Q: What does DFT-PBEsol give for rhombohedral BeZnSe2 (R3m, no. 160)?
A: The lowest optical-branch frequency at the BZ center (negative for an imaginary mode) is 72.22 1/cm, the direction-averaged lattice contribution to the thermal conductivity at room temperature is 22.61 W/(m·K), the κL perpendicular to c at room temperature is 24.40 W/(m·K), the κL,c(300 K) is 19.01 W/(m·K) and the lattice thermal conductivity (κxx + κyy + κzz)/3 at room temperature with one isotope per element is 25.00 W/(m·K).